Calculated properties

PaCu4Si3 (P4/mmm, tetragonal) | DFT-r2SCAN | plasma frequency 3.84 eV | rms Fermi velocity 4.17 ×10⁵ m/s | resistivity times mean free path 15.2 ×10⁻¹⁶ Ω m² | lowest plasma frequency 2.99 eV | highest plasma frequency 4.19 eV | resistivity times mean free path along best axis 13.1 ×10⁻¹⁶ Ω m²
amorphous La17.4Al15.1Hf6.2O61.2 | r2SCAN+rVV10 (remark: a learned potential made the glass) | Cahill-Pohl minimum thermal conductivity at 300 K 0.88 W/(m K) | Cahill-Pohl minimum thermal conductivity at high temperature 0.97 W/(m K) | longitudinal speed of sound 4.98 km/s | transverse speed of sound 2.60 km/s